According to r²SCAN, wurtzite lithium chloride has a net magnetization of 0.0 μB per atom.
According to r²SCAN, ScIn(BO3)2 (R-3) has a net magnetization of 0.0 μB per atom.
At the r²SCAN+rVV10 level, NiC₂N₂SeS (Cm) shows a net magnetization of 0.3 μB per atom.
According to r²SCAN+U, HgCoV₂O₇ (C2) has a net magnetization of 0.0 μB per atom.
At the LDA level, VPt2S6 (R-3) (spins alternating (10-11) planes) shows a net magnetization of 0.0 μB per atom.
According to optPBE-vdW, the (1 0 0) SrMn₂C₂ surface (I4/mmm) (7.1 Å thick film) has a net magnetization of 0.6 μB per atom.
At the r²SCAN level, KSn₂SbSe₆ (P3̄1m) shows a net magnetization of 0.0 μB per atom.
According to r²SCAN, FeCoGa (P3̄m1) has a net magnetization of 1.3 μB per atom.